DFT results

[the Boltzmann equation for a metal (r2SCAN, scaled by Ziman's formula, with PBEsol's spin-orbit correction)] B4Hf3Se [P-6m2], spin-orbit: if heavy: Ziman resistivity ρe-ph at T = 77 K (r²SCAN plus SOC correction, if any) = 1.21 μΩ cm